Task: estimate the r²SCAN result for CoMoVTi in No. 216.
Answer: electrons per atom (filled shells, Ti 3d) 2.9, band centre from the Fermi level (filled shells, Ti 3d) -2.13 eV, electrons per atom (filled shells, V 3d) 3.8, band centre from the Fermi level (filled shells, V 3d) -2.01 eV, electrons per atom (filled shells, Mo 4d) 5.6 and band centre from the Fermi level (filled shells, Mo 4d) -2.20 eV

Q: What does HSE06 give for CoCu2SiS4 in No. 7 (remark: not the ground state)?
A: The density is 3.902 g/cm³, the mean distance to the nearest neighbour is 2.204 Å, the lattice constant a is 6.133 Å, the lattice constant b is 6.407 Å, the lattice constant c is 9.616 Å and the β of the conventional cell is 129.6 °.
Experiment gives CoCu2SiS4 (tetragonal, I-42m) a density of 3.96 g/cm³ (calculated from X-ray cell).

Task: estimate the PBEsol result for Hg4ZnS5 in I-4m2 (+1% uniaxial strain along [100], other dimensions held).
Answer: lowest optical phonon at the zone centre (negative if imaginary) 22.74 cm⁻¹

Q: What does r²SCAN give for SrIn4 in I4/mmm?
A: The density of states within about 0.2 eV of the Fermi level is 0.228 states/eV per atom, the Drude plasma energy (mean over directions) is 4.244 eV, the Drude plasma energy (in the basal plane) is 4.868 eV, the Drude plasma energy (along c) is 2.578 eV, the resistivity times mean free path, ρλ (mean over directions) is 28.36 10⁻¹⁶ Ω m² and the resistivity times mean free path, ρλ (in the basal plane) is 22.21 10⁻¹⁶ Ω m².